{"formula": "Ag3Sn2Ge3P6", "sg": "I-43m", "case": "(110) surface, ending in Ag2Sn2P2 over 2 Ag, from the bulk band edges", "xc": "HSE06", "valence band maximum below the vacuum level [eV]": 4.77}
{"formula": "AsGaHNa", "sg": "P63mc", "xc": "PBEsol", "enthalpy of formation [eV/atom]": -0.32}